DFT results

With PET-OMat-S (machine-learned potential), we obtain for monoclinic Zn6S2SeTe3 (Cm) a volume of the unit cell (Z = 2) of 605.7 Å³ and a volume per atom of 25.24 Å³.

With DFT-r2SCAN, we obtain for monoclinic NaScHfSe4 (sodium scandium hafnium selenide) (P21/m) a unit-cell volume (Z = 2) of 370.0 Å³.

Calculations on behoite (beryllium hydroxide) with r²SCAN+rVV10 yield a cell volume V of 143.0 Å³, a number of atoms in the cell of 20 and a volume per atom of 7.150 Å³.

With r²SCAN+rVV10, we obtain for IrTe3 (P21/c) a unit cell volume of 894.4 Å³, a number of atoms in the cell of 32 and a volume per atom of 27.95 Å³.

With r²SCAN+rVV10, we obtain for rhombohedral Rb3Ce3TiS8 (rubidium cerium titanium sulfide) (R-3m) a unit cell volume (hexagonal axes) of 1325 Å³ and a number of atoms in the cell of 45.

With SevenNet-0 (machine-learned potential), we obtain for La2VAlO6 (P4/mmm) a unit cell volume of 117.6 Å³, a number of formula units Z of 1 and a volume per atom of 11.76 Å³.

With rev-vdW-DF2, we obtain for hexagonal NiBNP (P-6m2) a cell volume of 54.75 Å³, a number of formula units Z of 1 and a volume per atom of 13.69 Å³.

Calculations on rhombohedral Cu2Mg2S3 (copper magnesium sulfide) (R-3m) with DFT-r2SCAN yield a cell volume V (hexagonal axes) of 336.2 Å³, a number of formula units Z of 3 and a volume per atom of 16.01 Å³.

With PET-OMAD-S (machine-learned potential), we obtain for orthorhombic InGaAlSb3 (indium gallium aluminum antimonide) (Imm2) a volume of the unit cell of 367.8 Å³, a number of atoms in the cell of 12 and a volume per atom of 30.65 Å³.

Calculations on trigonal Cr2WNi9 intermetallic (P-3m1) with MACE-MPA-0 (machine-learned potential) yield a cell volume V (12 atoms) of 139.3 Å³.

With DFT-r2SCAN, we obtain for tetragonal BaVAg6 intermetallic (P4/nmm) a unit cell volume of 1711 Å³ and a number of atoms in the cell of 80.

Calculations on trigonal MgCdZnSe3 (magnesium cadmium zinc selenide) (P3m1) with DFT-PBEsol yield a unit-cell volume (Z = 1) of 122.2 Å³.

Calculations on tetragonal HfFe2Pt5 intermetallic (P4/mmm) with DFT-r2SCAN yield a unit cell volume (Z = 1) of 120.0 Å³.

With DFT-r2SCAN, we obtain for cubic sodium thioantimonate a cell volume of 367.8 Å³ and a number of formula units Z of 2.

With DFT-r2SCAN, we obtain for ZnPt3O6 (Cmmm) a unit cell volume of 224.6 Å³ and a number of atoms in the cell of 20.

Calculations on rhombohedral ordered Nb0.75Ta0.25Co3 (R-3m) with SevenNet-0 (machine-learned potential) yield a unit cell volume (hexagonal axes, 48 atoms) of 582.1 Å³ and a volume per atom of 12.13 Å³.

Calculations on triclinic Zn3As2O8 (P-1) with PBEsol+U yield a cell volume V of 158.7 Å³ and a number of formula units Z of 1.

Calculations on monoclinic Pb3Ti2SnO9 (lead titanium tin oxide) (Pm) with rSCAN yield a volume of the unit cell of 195.2 Å³ and a number of atoms in the cell of 15.

With r²SCAN+SOC, we obtain for monoclinic Sc6Te4S (C2/m) a volume of the conventional unit cell of 552.5 Å³ and a number of atoms in the cell of 22.

Calculations on triclinic HgGa2SeTe3 (P1) with optPBE-vdW yield a cell volume (Z = 1) of 225.8 Å³.

Calculations on β-palladium hydride with rVV10 yield a unit cell volume (8 atoms) of 72.48 Å³.

With DFT (LDA), we obtain for monoclinic InGaBAlP4 (Pm) a conventional cell volume (8 atoms) of 149.3 Å³ and a volume per atom of 18.66 Å³.

Calculations on tetragonal AgCuCl2 (silver copper chloride) (P-4m2) with vdW-DF-cx (remark: doubtful: it relaxed to a cell whose proportions differ from the given one's by over 8%) yield a unit-cell volume of 75.16 Å³ and a number of formula units Z of 1.

Calculations on orthorhombic Cs2Te3 (cesium telluride) (Cmc21) with DFT-HSE06 yield a unit cell volume (Z = 4) of 951.0 Å³ and a volume per atom of 47.55 Å³.

Calculations on Sn2GeSi7 (R3m) with rev-vdW-DF2 yield a cell volume V (hexagonal axes) of 709.1 Å³ and a number of formula units Z of 3.

With DFT-r2SCAN, we obtain for hexagonal Cu3Al intermetallic (P63/mmc) a volume of the unit cell (8 atoms) of 96.40 Å³.

Calculations on trigonal SrRhO6I (P312) with SevenNet-l3i5 (machine-learned potential) yield a volume of the conventional unit cell of 131.5 Å³ and a number of atoms in the cell of 9.

With DFT-r2SCAN, we obtain for orthorhombic Zn4N2HF (F222) a conventional cell volume (32 atoms) of 343.9 Å³.

With BEEF-vdW, we obtain for Ca2SeF2 (Fmmm) a conventional cell volume of 370.8 Å³ and a number of formula units Z of 4.

Calculations on tetragonal V6WMn intermetallic (P4/mmm) with DFT-HSE06 yield a cell volume V of 103.7 Å³, a number of formula units Z of 1 and a volume per atom of 12.96 Å³.

With r²SCAN+SOC, we obtain for cubic ordered PtAl0.25Ga0.75Ge (P-43m) a unit cell volume (12 atoms) of 210.3 Å³.

Calculations on trigonal tin dioxide (P3221) with DFT-PBEsol yield a unit cell volume (Z = 3) of 148.1 Å³.